DFT results

cubic InNi3N (Pm-3m, no. 221) by TPSS => cell volume V 57.06 Å³, number of formula units Z 1